DFT results

DFT-r2SCAN run on Ba₂Mg in #123 finished: net magnetization = 0.003 T, electron spin polarisation at εF = 15 %
DFT-r2SCAN run on Ca₃TeSe₂ in #164 finished: D_calc = 3.99 g cm⁻³, decomposition energy ΔEd (compound minus competing phases) = 18 meV/atom, E_coh per atom = 4.44 eV/atom
DFT-HSE06 run on cesium strontium bromide in #62 finished: calculated minimum vertical gap between the valence and conduction bands = 5.80 eV
r2SCAN+rVV10 run on NH₄Te₂ in #121 finished: spectral width of the hyperbolic regime = 3.62 eV, mean imaginary part of the interband dielectric function from 800 to 2500 nm = 4.5
r2SCAN+rVV10 and r2SCAN run on BiInSe₂ in #160 finished: dimensionless Fröhlich coupling strength for electrons = 0.557, polaron binding energy for electrons = 10 meV, polaron-renormalized electron effective mass = 0.28 mₑ, hole Fröhlich parameter αh = 0.578, polaron binding energy Ep (holes) = 10 meV, polaron-renormalised hole mass = 0.30 mₑ
DFT-r2SCAN run on Ag3SbO4 in P4122 finished: energy separation ΔE to the next valence band = 0.00 eV
DFT-r2SCAN run on La₂Pt₂In in #65 finished: resistivity–mean free path product along the worst axis = 23.8 ×10⁻¹⁶ Ω m²
DFT-r2SCAN run on Cu₂HgGeTeS₃ in #8 finished: m*_DOS (electrons) = 0.082 mₑ, effective density of states in the conduction band at 300 K = 5.9e+17 per cm³, energy difference between the first and second conduction bands = 1.88 eV, hole mass = 0.84 mₑ, effective hole mass for density of states calculations = 1.7 mₑ, effective density of states in the valence band at 300 K = 5.7e+19 per cm³
r2SCAN+U run on Cs3WCl2F6 in C2/m finished: electron effective mass along c = 30 mₑ
HSE06+D3 run on MnMo₁₇S₃₆ in #38 finished: average volume per atom = 16.6 A^3/atom
r2SCAN's bands fitted to HSE06's (with spin-orbit coupling) run on In₂Ga₂SiTe₄ in #5, temperature: 600, bands: hse06, carriers: electrons, doping: 19 finished: bandgap of the input band structure (HSE06 with SOC) = 1.48 eV
r2SCAN+rVV10 run on CsInAl₂Br₈ in #148 finished: average partial charge on cesium by Bader partitioning = 0.87 e, average partial charge on indium by Bader partitioning = 0.78 e, average partial charge on aluminum by Bader partitioning = 2.36 e, average partial charge on bromine by Bader partitioning = -0.80 e
r2SCAN+rVV10 run on RbAuPaSe₃ in #63 finished: abs(m_spin) on Pa (SOC) = 0.90 Bohr magnetons
SevenNet-l3i5 (machine-learned potential) run on Nb3Si2 in P4/mbm, (101) surface, 7.7 Å film finished: E_surf = 2.56 J/m^2
r2SCAN+rVV10 run on non-crystalline CH (atomic ratio C:H = 68:32, density 2.707 g/cm³) (remark: a learned potential made the glass) finished: Young modulus = 513.230 GPa, mean coordination number ⟨r⟩ = 3.762, average distance between bonded atoms = 1.507 angstrom, formation energy per atom = 0.326 eV/atom, hydrostatic pressure P = 26.484 GPa
DFT-r2SCAN run on BaMg₂GaSi in #107 finished: average partial charge on barium by Bader partitioning = 1.19 e, average partial charge on magnesium by Bader partitioning = 1.41 e, average partial charge on gallium by Bader partitioning = -1.87 e, average partial charge on silicon by Bader partitioning = -2.13 e
r2SCAN+SOC run on Cu₂ZrTeS₂ in #12, free carriers (electrons) (remark: The undoped crystal's own electrons and holes change the coefficient by 10 μV/K or more up to 10¹⁸ per cm³ at 300 K, up to 10¹⁹ at 600 K and up to 10²⁰ at 900 K, and the second set's often at heavier doping and lower temperature too. Those values, of which some even have their sign reversed, hang on the gap, and on giving electrons and holes the same relaxation time. r2SCAN usually makes a gap too narrow. HSE06 gives these bands a gap of 0.65 eV) finished: S at carrier concentration 1e+18 cm⁻³ and T = 900 K = 111 uV/K, S at carrier concentration 1e+19 cm⁻³ and T = 900 K = 56 uV/K, S at carrier concentration 1e+20 cm⁻³ and T = 900 K = -187 uV/K, S at carrier concentration 1e+21 cm⁻³ and T = 900 K = -72 uV/K
r2SCAN+rVV10 run on Ca(BC₄N₄)₂·3H₂O in #2 finished: C45 = 0.0 GPa, C46 = -0.2 GPa, C56 = 0.4 GPa
AFQMC on cohesion (with the RPA's size correction) run on LiMgAs in P4/nmm finished: auxiliary-field QMC cohesive energy E_coh = 2.80 eV/atom, correlation share of E_coh = 42 %
DFT-r2SCAN run on ScCoSn₄ in #140 finished: resistivity–mean free path product along the worst axis = 31.7 ×10⁻¹⁶ Ω m²
r2SCAN+rVV10 run on Na₂AgMgBr₅ in #36 finished: energy separation ΔE to the next valence band = 0.03 eV
r2SCAN+rVV10 run on non-crystalline Hf₀.₅₈Si₀.₂₉Ti₀.₁₃Ox (remark: a learned potential made the glass; this method failed its lab check; its conductivities tend to be low) finished: κAF(600 K) = 0.839 W/mK
r2SCAN+U run on indium manganite in #185 finished: bulk/shear modulus ratio = 2.68, longitudinal sound velocity = 6.65 km s⁻¹, vt = 3.32 km s⁻¹, average speed of sound = 3.73 km s⁻¹, Debye temperature θD = 490 K, amorphous limit of the lattice thermal conductivity = 1.4 W/mK
r2SCAN+U run on TlCoInF₆ in #12 finished: average volume per atom = 17.5 A^3/atom